Calculated properties

* cubic Hf$_2$Ir$_6$B (Fm-3m): Eliashberg theory (on r²SCAN's linear response, with PBEsol's spin-orbit correction) Sommerfeld constant from r2SCAN with any spin-orbit coupling correction included 8.64 mJ/(mol K²), anisotropic Eliashberg Tc with the r2SCAN functional (incl. SOC correction, if any) 0.0 K, electron-phonon mass enhancement parameter λ at the r2SCAN level, after any spin-orbit coupling correction 0.25, superconducting critical temperature T$_c$ (isotropic Migdal–Eliashberg, r2SCAN, with any spin–orbit coupling correction) 0.0 K, electron–phonon coupling constant times mean square phonon energy 99.1 meV², r2SCAN logarithmically averaged phonon energy ħω_log, with the spin-orbit coupling correction if any 16.9 meV
* monolayer ZnPS$_3$ stacked on monolayer phosphorene: r²SCAN+rVV10 with HSE06 band edges barrier height for electrons going from phosphorene to ZnPS$_3$ 0.499 eV